Computed values

DFT-r2SCAN gives FrTbO2 (P63/mmc) an energy spacing of the two uppermost valence bands of 0.17 eV.

DFT-HSE06 predicts that the In2B2As3Sb(010) surface (Cm) (d_slab = 5.6 Å) (remark: doubtful) has an E_vac − E_CBM of 4.8 eV.

DFT-r2SCAN predicts that Mg2Zn3Ga (Cm) has an incompressibility of 66 GPa.

RPA predicts that ZrNiSn half-Heusler (structure relaxed at the r²SCAN level) (remark: from hcp Zr and white Sn) has a formation energy per atom of -0.8 eV per atom.

r2SCAN+U gives SrCr2SnO6 (R3) (for T = 600 K) a lattice thermal conductivity κL in the a direction of 5.0 W/m-K, a κL,b of 5.0 W/m-K and a c-axis lattice thermal conductivity of 4.7 W/m-K.

r2SCAN+rVV10 gives Y2BiS (R-3m) an incompressibility of 76 GPa.

r2SCAN+rVV10 predicts that K2SiAs2 (Ibam) (for T = 600 K) has a median group velocity of heat-carrying phonons along the direction of highest thermal conductivity of 2.3 km/s and a median relaxation time of heat-carrying phonons along the highest-κ direction of 2.5 ps.

DFT-r2SCAN predicts that La2Ni4GaP3 (P-4m2) has a color coordinate L* of 71, an a* value of -5, a colour coordinate b* of 2 and a chroma in the CIE L*a*b* colour space of 5.

DFT-r2SCAN predicts that ZnSiO3 (R32) has a formation energy per atom of -2.3 eV per atom. Measurements on ZnSiO3 (phase not stated) find a formation enthalpy of -1232 kJ/mol (298 K).

DFT-r2SCAN gives Ca2Ag3Ga2 (C2/m) a principal component of the electric field gradient at the calcium site of 1.08 ×10²¹ V/m², an EFG asymmetry parameter η at the Ca site of 0.15, an abs(CQ) for Ca of 1.06 MHz, a maximum calcium nuclear quadrupole resonance (NQR) frequency of 0.227 MHz, a principal component of the electric field gradient at the gallium site of -2.62 ×10²¹ V/m² and an EFG asymmetry parameter η at the Ga site of 0.69.

DFT-r2SCAN predicts that the MgP2(100) surface (P4_32_12) (P-terminated, with P and Mg beneath, from the bulk band edges) has a surface ionization energy of 5.2 eV.

G0W0@r2SCAN predicts that Y2O2Se (P-3m1) has a calculated G₀W₀ gap of 3.93 eV.

r2SCAN+rVV10 predicts that Ag2HgSnSe4 (Pmn2_1) has an electronic DOS at the Fermi energy of 0.004 per eV per atom.

r2SCAN+rVV10 gives VF5 (P2_1) an effective electron mass in the a direction of 2.9 m_0.

HSE06+SOC predicts that n-type conduction in SrLa2O4 (Fd-3m) has a Seebeck coefficient α for a doping density of 1e+18/cm³ at 300 K of -398 μV/K, a Seebeck coefficient α for a doping density of 1e+19/cm³ at 300 K of -209 μV/K, a Seebeck coefficient α for a doping density of 1e+20/cm³ at 300 K of -88 μV/K and a Seebeck coefficient α for a doping density of 1e+21/cm³ at 300 K of -41 μV/K.

DFT-r2SCAN predicts that La6AsP3Se2 (C2) (+1.6% biaxial strain parallel to (100)) has an a-axis lattice constant of 7.382 Å, a unit cell dimension b of 13.18 Å, a lattice constant c of 7.580 Å, a volumetric mass density of 5.558 g/cm3, an average distance from each atom to its closest neighbor of 3.019 Å and a shortest La–neighbor distance in the first coordination shell of 2.996 Å.

r2SCAN+rVV10 predicts that PbGeS3 (P2_1/c) has an average volume per atom of 25 A^3/atom.

r2SCAN+rVV10 gives matlockite-type BaIF an rms displacement of Ba along c at 298 K of 0.125 Å, a r.m.s. amplitude of thermal vibration of Ba transverse to the c-axis at T = 298 K of 0.098 Å, an rms displacement of I along c at 298 K of 0.127 Å, a r.m.s. amplitude of thermal vibration of I transverse to the c-axis at T = 298 K of 0.118 Å, an rms displacement of F along c at 298 K of 0.125 Å and a r.m.s. amplitude of thermal vibration of F transverse to the c-axis at T = 298 K of 0.119 Å.

r2SCAN+rVV10 with HSE06 band edges gives K on Ba's site in BaCaZnP2 (Cmc21) (in the growth that favours it most) a formation energy (EF = Eg/2) of 0.08 eV.

MACE-MPA-0 (machine-learned potential) gives Ta2Ti5WMo4 (I4/mmm) a G_Hill of 30.40 GPa, a Young's modulus (Voigt–Reuss–Hill average) of 85.44 GPa, a highest zone-center phonon frequency of the computed cell of 230.6 cm^-1, a Poisson's ratio (Voigt–Reuss–Hill average) of 0.405, an aggregate compressional wave velocity VP of 4.415 km/s and a shear sound speed (polycrystalline) of 1.762 km/s.

DFT-r2SCAN predicts that Pt6InSn (P4/mmm) has a shear modulus μ of 73.3 GPa, an elastic modulus of 198 GPa, a Poisson's coefficient ν of 0.35, a volumetric mass density of 18 g/cm3, a K of 222 GPa and a universal elastic anisotropy index of 0.11.

DFT-HSE06 gives HgP2 (Pna2_1) a calculated direct gap Eg,dir of 2.086 eV.

r2SCAN+rVV10 predicts that niobium nitride (100)/ML zirconium disulfide has a work per unit area to rigidly separate the interface of 1.79 J m⁻², a sheet-to-surface distance of 2.55 Å, a contact work function of 3.20 eV and a vacuum-level shift ΔE_vac upon sheet adsorption of 2.00 eV.

r2SCAN with HSE06 band edges gives H in an interstitial position in Ca3B2N4 (Pnnm) a (+/-) level relative to the valence band maximum of 2.44 eV and a (+/-) level's depth below the conduction band minimum of 1.13 eV.